## LaRuMnSi2 [I-4m2]
PBEsol+DMFT results
largest persistent d-electron local moment in the paramagnet: 2.670 μB
maximum instantaneous local moment of a d shell: 3.047 μB

## Ni2MnGa [I4/mmm, No. 139], under 15 GPa pressure
PBEsol+DMFT results
largest persistent d-electron local moment in the paramagnet: 3.158 μB
maximum instantaneous local moment of a d shell: 3.386 μB

## Hf2ZrTi3Al6 [C2/m, No. 12]
PBEsol+DMFT results
largest persistent d-electron local moment in the paramagnet: 0.315 μB
maximum instantaneous local moment of a d shell: 1.647 μB
quasiparticle mass enhancement: 1.197

## W3NbSe8 [P-6m2, No. 187]
PBEsol+DMFT results
largest persistent d-electron local moment in the paramagnet: 0.231 μB
maximum instantaneous local moment of a d shell: 1.709 μB
quasiparticle mass enhancement: 1.126